Calculated properties

Ag2 O7 Ru2 (Fd-3m) was studied in r2SCAN, where its V<sub>zz</sub>(Ag) equals 6.62 ×10²¹ V/m², its η<sub>Q</sub>(Ag) equals 0.33, its V<sub>zz</sub>(Ru) equals -4.39 ×10²¹ V/m², its η<sub>Q</sub>(Ru) equals 0.61, its size of the Ru NMR quadrupolar coupling C<sub>Q</sub> equals 48.9 MHz and its highest-frequency Ru NQR line equals 13.8 MHz. Ho2 S5 Zr1 (Pnma) was studied in r2SCAN, where its V<sub>zz</sub>(Zr) equals 4.31 ×10²¹ V/m², its η<sub>Q</sub>(Zr) equals 0.91, its size of the Zr NMR quadrupolar coupling C<sub>Q</sub> equals 18.3 MHz and its highest-frequency Zr NQR line equals 4.92 MHz. Ca2 Ga4 Ni3 Rh1 (P-4m2) was studied in r2SCAN, where its V<sub>zz</sub>(Ca) equals -0.30 ×10²¹ V/m², its η<sub>Q</sub>(Ca) equals 0.95, its size of the Ca NMR quadrupolar coupling C<sub>Q</sub> equals 0.299 MHz, its highest-frequency Ca NQR line equals 0.058 MHz, its V<sub>zz</sub>(Rh) equals 4.54 ×10²¹ V/m² and its η<sub>Q</sub>(Rh) equals 0.00. Within r2SCAN, K1 Mg1 P1 (P4/nmm) is found to have a V<sub>zz</sub>(K) of 0.082 ×10²¹ V/m², a η<sub>Q</sub>(K) of 0.00, a size of the K NMR quadrupolar coupling C<sub>Q</sub> of 0.120 MHz, a highest-frequency K NQR line of 0.060 MHz, a V<sub>zz</sub>(Mg) of 0.72 ×10²¹ V/m² and a η<sub>Q</sub>(Mg) of 0.00. Al1 C2 Hf1 Nb2 (P6<sub>3</sub>/mmc) was studied in r2SCAN, where its V<sub>zz</sub>(C) equals 0.12 ×10²¹ V/m² and its η<sub>Q</sub>(C) equals 0.00. Within r2SCAN+rVV10, Ti(SO<sub>4</sub>)<sub>2</sub>·2H<sub>2</sub>O (P2<sub>1</sub>/c) is found to have a V<sub>zz</sub>(Ti) of 1.95 ×10²¹ V/m², a η<sub>Q</sub>(Ti) of 0.13, a size of the Ti NMR quadrupolar coupling C<sub>Q</sub> of 11.6 MHz, a highest-frequency Ti NQR line of 2.49 MHz, a V<sub>zz</sub>(S) of -4.80 ×10²¹ V/m² and a η<sub>Q</sub>(S) of 0.57. Within r2SCAN, Al3 Au1 Ta2 (P6<sub>3</sub>/mmc) is found to have a V<sub>zz</sub>(Ta) of -14.4 ×10²¹ V/m², a η<sub>Q</sub>(Ta) of 0.00, a size of the Ta NMR quadrupolar coupling C<sub>Q</sub> of 1101 MHz, a highest-frequency Ta NQR line of 236 MHz and a V<sub>zz</sub>(Al) of 0.14 ×10²¹ V/m². C<sub>4</sub>H<sub>8</sub>N<sub>2</sub>O<sub>2</sub>S (P-1) was studied in r2SCAN+rVV10, where its V<sub>zz</sub>(S) equals -21.4 ×10²¹ V/m², its η<sub>Q</sub>(S) equals 0.89, its size of the S NMR quadrupolar coupling C<sub>Q</sub> equals 35.8 MHz and its highest-frequency S NQR line equals 20.1 MHz. Within r2SCAN, C1 Cr3 (Pnma) is found to have a V<sub>zz</sub>(C) of -0.82 ×10²¹ V/m² and a η<sub>Q</sub>(C) of 0.02. Within r2SCAN+rVV10, Pu2 Rb3 Se6 Zr1 (C2/m) is found to have a V<sub>zz</sub>(Zr) of 0.97 ×10²¹ V/m², a η<sub>Q</sub>(Zr) of 0.10, a size of the Zr NMR quadrupolar coupling C<sub>Q</sub> of 4.12 MHz and a highest-frequency Zr NQR line of 1.23 MHz. Within r2SCAN+rVV10, Cd(H2PO2)2 (C2/c) is found to have a V<sub>zz</sub>(Cd) of -1.51 ×10²¹ V/m², a η<sub>Q</sub>(Cd) of 0.96, a V<sub>zz</sub>(P) of 1.44 ×10²¹ V/m² and a η<sub>Q</sub>(P) of 0.91. Within r2SCAN, Pd1 Sb3 Zr5 (P6<sub>3</sub>/mcm) is found to have a V<sub>zz</sub>(Pd) of 1.02 ×10²¹ V/m², a η<sub>Q</sub>(Pd) of 0.00, a size of the Pd NMR quadrupolar coupling C<sub>Q</sub> of 16.4 MHz, a highest-frequency Pd NQR line of 4.91 MHz, a V<sub>zz</sub>(Sb) of 3.42 ×10²¹ V/m² and a η<sub>Q</sub>(Sb) of 0.31. Mn1 O4 S1 (Pmn2<sub>1</sub>) was studied in r2SCAN+U, where its V<sub>zz</sub>(Mn) equals 3.91 ×10²¹ V/m², its η<sub>Q</sub>(Mn) equals 0.53, its size of the Mn NMR quadrupolar coupling C<sub>Q</sub> equals 31.2 MHz, its highest-frequency Mn NQR line equals 8.91 MHz, its V<sub>zz</sub>(S) equals -2.02 ×10²¹ V/m² and its η<sub>Q</sub>(S) equals 0.03. Ag3Au12Zn (P4/mmm) was studied in r2SCAN, where its V<sub>zz</sub>(Zn) equals -0.44 ×10²¹ V/m², its η<sub>Q</sub>(Zn) equals 0.00, its size of the Zn NMR quadrupolar coupling C<sub>Q</sub> equals 1.30 MHz and its highest-frequency Zn NQR line equals 0.389 MHz. Within r2SCAN, Al3 Ca2 Cu7 (P2/m) is found to have a V<sub>zz</sub>(Ca) of 2.08 ×10²¹ V/m², a η<sub>Q</sub>(Ca) of 0.18, a size of the Ca NMR quadrupolar coupling C<sub>Q</sub> of 2.05 MHz and a highest-frequency Ca NQR line of 0.438 MHz. Within r2SCAN, Ag1 B1 O4 Zn2 (I-42m) is found to have a V<sub>zz</sub>(Ag) of 10.8 ×10²¹ V/m², a η<sub>Q</sub>(Ag) of 0.00, a V<sub>zz</sub>(Zn) of 4.45 ×10²¹ V/m², a η<sub>Q</sub>(Zn) of 0.00, a size of the Zn NMR quadrupolar coupling C<sub>Q</sub> of 13.1 MHz and a highest-frequency Zn NQR line of 3.94 MHz.